Q: What does r2SCAN give for monoclinic Ag₃Zn₃Ga₂ in C2/m, monoclinic?
A: The Ag 4d contribution to N(EF) in states per eV per Ag atom is 0.041, the Zn 3d contribution to N(EF) in states per eV per Zn atom is 0.005, the Ga 4s contribution to N(EF) in states per eV per Ga atom is 0.091 and the Ga 4p contribution to N(EF) in states per eV per Ga atom is 0.30.

Task: estimate the r2SCAN result for tetragonal La₂Rh₃AuGe₄ in P4̄m2, tetragonal.
Answer: La 5d contribution to N(EF) in states per eV per La atom 0.71, La 4f contribution to N(EF) in states per eV per La atom 0.077, Rh 4d contribution to N(EF) in states per eV per Rh atom 0.65, Au 5d contribution to N(EF) in states per eV per Au atom 0.18, Ge 4s contribution to N(EF) in states per eV per Ge atom 0.032 and Ge 4p contribution to N(EF) in states per eV per Ge atom 0.44

Task: estimate the r2SCAN result for Rh3Zn3Sb in R-3m.
Answer: Rh 4d contribution to N(EF) in states per eV per Rh atom 0.67, Zn 3d contribution to N(EF) in states per eV per Zn atom 0.007, Sb 5s contribution to N(EF) in states per eV per Sb atom 0.064 and Sb 5p contribution to N(EF) in states per eV per Sb atom 0.39

Q: What does r2SCAN give for LaRhAl in P-62m?
A: The La 5d contribution to N(EF) in states per eV per La atom is 0.92, the La 4f contribution to N(EF) in states per eV per La atom is 0.12, the Rh 4d contribution to N(EF) in states per eV per Rh atom is 0.51 and the Al 3p contribution to N(EF) in states per eV per Al atom is 0.69.

Task: estimate the r2SCAN result for cubic GdCu₄In in F4̄3m, cubic.
Answer: Gd 5d contribution to N(EF) in states per eV per Gd atom 0.041, Gd 4f contribution to N(EF) in states per eV per Gd atom 0.002, Cu 3d contribution to N(EF) in states per eV per Cu atom 0.007, In 5s contribution to N(EF) in states per eV per In atom 0.00 and In 5p contribution to N(EF) in states per eV per In atom 0.056

Q: What does r2SCAN give for monoclinic Pt₂Ag₅Au₄ in P2/m, monoclinic?
A: The Pt 5d contribution to N(EF) in states per eV per Pt atom is 0.50, the Ag 4d contribution to N(EF) in states per eV per Ag atom is 0.036 and the Au 5d contribution to N(EF) in states per eV per Au atom is 0.11.

Task: estimate the r2SCAN result for tetragonal Tm₅Co₄Ge₁₀ in P4/mbm, tetragonal.
Answer: Tm 5d contribution to N(EF) in states per eV per Tm atom 0.42, Co 3d contribution to N(EF) in states per eV per Co atom 0.81, Ge 4s contribution to N(EF) in states per eV per Ge atom 0.035 and Ge 4p contribution to N(EF) in states per eV per Ge atom 0.23

Q: What does r2SCAN give for Hf4CuIn in P4/mmm?
A: The Hf 5d contribution to N(EF) in states per eV per Hf atom is 0.67, the Cu 3d contribution to N(EF) in states per eV per Cu atom is 0.089, the In 5s contribution to N(EF) in states per eV per In atom is 0.066 and the In 5p contribution to N(EF) in states per eV per In atom is 0.42.